Q: What does PBE+U give for Cr2Mn2O7 [Fdd2]?
A: The unit cell volume (Z = 8) is 1108 Å³.

Q: What does r2SCAN give for SrMgIn2O5 [P2_1/m, no. 11]?
A: The cell volume is 931.7 Å³ and the number of atoms in the cell is 72.

Task: estimate the r2SCAN+rVV10 result for RuOF3 [Cmc2_1, no. 36].
Answer: conventional cell volume (Z = 4) 283.4 Å³ and volume per atom 14.17 Å³

Q: What does r2SCAN give for Ba2MnPt4Sb3 [P-4m2, no. 115]?
A: The unit cell volume is 235.9 Å³ and the number of formula units Z is 1.

Q: What does HSE06+D3(BJ) give for BiSb3Se2Te4 [Pm]?
A: The unit-cell volume is 291.7 Å³ and the number of formula units Z is 1.

Q: What does PBEsol give for K4AgAuBi2 [C2/m, no. 12]?
A: The conventional cell volume is 550.7 Å³ and the number of atoms in the cell is 16.

Task: estimate the r2SCAN result for Ba4GaGe3 [Pmm2, no. 25].
Answer: volume of the conventional unit cell (8 atoms) 269.5 Å³

Q: What does PBE+D3(BJ) give for Mo2VWS8 [P-6m2, no. 187]?
A: The volume of the conventional unit cell is 205.3 Å³, the number of atoms in the cell is 12 and the volume per atom is 17.11 Å³.

Q: What does r2SCAN give for Hf2ReIr [Fm-3m]?
A: The cell volume V is 276.5 Å³ and the number of formula units Z is 4.

Task: estimate the r2SCAN result for CsAgH2 [I-42d, no. 122].
Answer: conventional cell volume (16 atoms) 313.0 Å³ and volume per atom 19.56 Å³

Q: What does optB88-vdW give for GaBNAs [Amm2]?
A: The cell volume V (Z = 2) is 134.9 Å³.

Task: estimate the r2SCAN result for Sr2PbO4 [Pbam, no. 55].
Answer: cell volume (Z = 2) 219.5 Å³ and volume per atom 15.68 Å³